Li2TlPO4 (I-42m) / LDA / mean electronic relative permittivity: 3.689 / long-wavelength refractive index (mean over directions): 1.921 / birefringence (extraordinary less ordinary index): -0.019
tetragonal NiCaO₃ (I4/mcm) / r²SCAN+U / field gradient Vzz (Ca): -3.23 ×10²¹ V/m² / field gradient's asymmetry (Ca): 0.00 / quadrupole coupling size (Ca): 3.18 MHz / highest NQR line (Ca): 0.682 MHz / field gradient Vzz (Ni): 1.48 ×10²¹ V/m² / field gradient's asymmetry (Ni): 0.00